Formula; Functional; Percentage change in lattice constant a for a volume change of 1%; per cent change in c-axis length for a unit-cell volume change of 1 per cent
LN-type zinc metastannate; r²SCAN; 0.28; 0.44